Ba3Ge2B6O16 [P-1] was studied in HSE06 hybrid DFT, where its lattice thermal conductivity in its best direction at 300 K by the Boltzmann equation in HSE06 equals 2.63 W/(m K).
Within r2SCAN meta-GGA, LaAgMgCd4 [P4/mmm] is found to have a lowest optical phonon at the zone centre (negative if imaginary) of 22.69 cm⁻¹.
Within r2SCAN+U, Zn2V3O8 [C2/m] (at 300 K) is found to have a lattice thermal conductivity (a) of 4.1 W/(m K), a lattice thermal conductivity (b) of 4.4 W/(m K) and a lattice thermal conductivity (c) of 6.3 W/(m K).
TaMo2Pt2Al4 [C222] (at 4 GPa) was studied in r2SCAN meta-GGA, where its lattice constant a equals 4.709 Å, its lattice constant b equals 8.392 Å, its lattice constant c equals 6.922 Å, its density equals 10.57 g/cm³, its mean distance to the nearest neighbour equals 2.620 Å and its mean distance from the Ta site to its 10 nearest neighbours equals 2.763 Å.